Computed values

r²SCAN+rVV10 run on (100)-oriented MgCdSe2 surface (space group P-4m2, no. 115) finished: specific surface energy = 0.56 J/m²
r2SCAN meta-GGA run on Sc5MgRh6 (space group Immm, no. 71) finished: ⟨q_Bader⟩(Sc) = 1.57 e, ⟨q_Bader⟩(Mg) = 1.57 e, ⟨q_Bader⟩(Rh) = -1.57 e
HSE06 hybrid DFT run on CsRb2Ca2Br7 (space group I4/mmm) finished: calculated electronic band gap = 5.47 eV
r²SCAN+rVV10 run on hexagonal InN(11-20)/tetragonal AgInS2(101) interface finished: work per unit area to separate the interface into two free surfaces = 1.07 J/m², shortest nearest-neighbor distance across the interface = 1.73 angstrom, interfacial dipole energy = -0.57 eV
PBEsol with spin–orbit coupling run on BiIn3Te2 (space group I4/mmm) finished: superconducting gap Δ = 0.19 meV, relative spread of the superconducting gap = 31 %, London penetration depth λL = 46 nm, SC coherence length (ξ) = 660 nm, γ (with electron-phonon mass enhancement) = 8.3 mJ/(K² mol of formula units), total DOS at the Fermi level (both spins) = 0.37 per eV per atom
r2SCAN meta-GGA run on Sc2O2(SeO3) (space group P2_1/c, no. 14) finished: B/G = 1.79, longitudinal sound velocity = 6.53 km/s, transverse elastic wave velocity vt = 3.70 km/s, vm = 4.11 km/s, Debye temperature = 515 K, minimum lattice thermal conductivity = 1.4 W/m·K
r2SCAN meta-GGA run on Hf3NiPt2GaAl2 (space group Amm2, no. 38) finished: absorptive part ε2 of the interband dielectric function averaged from 800 to 2500 nm = 24
GGA-PBEsol run on D023 Pd3In, (100)-plane biaxial strain: +2%, cell clamped out of plane finished: softest optical mode frequency at q = 0 (negative if unstable) = 90.18 1/cm
r²SCAN+U run on K3Mg2VF9 (space group P-3m1) finished: Weiss constant θ = -0.45 K
GGA-PBEsol run on Zn2Cd2SSe2Te (space group Amm2, no. 38) finished: hole eff. mass (directional harmonic avg.) = 0.150 mₑ, modulus of rigidity (Hill average) = 20.24 GPa, VRH Young's modulus = 54.14 GPa, highest Γ-point phonon frequency of the simulation cell = 253.6 1/cm, ΔH_mix relative to Cd4SSe2Te (Amm2) and Zn4SSe2Te (Amm2) = 14.14 meV/atom, polycrystalline Poisson's ratio ν (Hill average) = 0.338
r²SCAN+rVV10 with HSE06 band edges run on CaI2 on PdS2 (remark: this method failed a lab check: barrier for holes) finished: valence band offset of PdS2 with respect to CaI2 = 0.914 eV
HISS run on Ru2FeAl (space group Fm-3m, no. 225), (110)-plane biaxial strain: +1.6%, cell clamped out of plane (remark: not the ground state) finished: density of states N(E) averaged over approximately EF ± 0.2 eV = 0.509 states/eV per atom, spin polarization ratio near the Fermi energy = -7.66 %, largest on-site spin moment = 3.512 μ_B